First-principles data

| formula | method | remark | barrier height Φ_Bn [eV] | barrier height Φ_Bp [eV] |
|---|---|---|---|---|
| film of monoclinic Nb2Se(001) on trigonal zirconium disulfide (0001) | r2SCAN+rVV10 with HSE06 band edges | this method failed a lab check: a barrier's change between two metals on one substrate | 0.225 | 1.45 |
| palladium ditelluride contact to ML palladium disulfide | r2SCAN+rVV10 with HSE06 band edges | this method failed a lab check: a barrier's change between two contacts, against spectra | 0.707 | 1.53 |